{"compound": "ScTiO3", "space_group": "R-3", "method": "hybrid DFT (HSE06)", "maximum absolute site-projected moment within Ti spheres [Bohr magnetons]": 0.68}